Calculated properties

| compound | space group | case | functional | calculated band gap [eV] |
|---|---|---|---|---|
| Mg$_{0.754}$Ca$_{0.246}$O | Fm-3m, No. 225 | substitutionally disordered alloy | HSE06 | 6.00 |
| trigonal Ni$_2$CoCuIn$_2$ | P3m1, No. 156 | (0001) biaxial strain, ε = -1.5% | TM | 0.00 |